Computed values

2H-SnS2 in P-3m1, sheet, 2 layers
functional: PBE+D3(BJ)
cleaving energy: 0.34 J/m^2

trigonal ZrSSe in P3m1, two-dimensional (2D) nanosheet, 2-layer
functional: PBE+D3(BJ)
cleaving energy: 0.45 J/m^2

Zr3Se2S4 in P-1, sheet, 2 layers
functional: PBE+D3(BJ)
cleaving energy: 0.43 J/m^2

hexagonal NbSeTe in P6₃mc, two-dimensional (2D) nanosheet, 5-layer
functional: rev-vdW-DF2
cleaving energy: 0.42 J/m^2